We ran r2SCAN+rVV10 on C12H21NO4 in P1 and found that its hole mass (at 17° from the normal to the bc plane) is 13 m_e and its hole mass (at 15° from c) is 28 m_e.

We ran HSE06 hybrid DFT on Cs4KPu3Cl12 in Im-3m and found that its calculated band gap is 0.00 eV.

We ran GAM on K2TlInI4 in P2/m and found that its electron effective mass is 0.40 electron masses.

We ran r2SCAN+rVV10 on HgPtTe2Cl2 in P3121 and found that its volume is 27.1 Å³ per atom.

We ran r2SCAN meta-GGA on In2SeS in Pmn21 (2 + 2 superlattice) and found that its onset of strong absorption (10 per μm) is 2.121 eV, its reflectance at 589 nm is 34.49 %, its refractive index at 589 nm is 3.793, its extinction coefficient at 589 nm is 0.433, its refractive index at 193 nm is 1.725 and its extinction coefficient at 193 nm is 1.946.

We ran r2SCAN meta-GGA on CaFeSb2 in P4/nmm (at 2 GPa) and found that its magnetic moment is 0.00 μB per atom.

When CaTlSeBr in R3m is calculated with r2SCAN+rVV10, the electron effective mass is 1.14 electron masses.

We ran PBEsol+SOC on BaPtZn in P63/mmc (remark: doubtful) and found that its density of states within about 0.2 eV of the Fermi level is 0.498 states/eV per atom.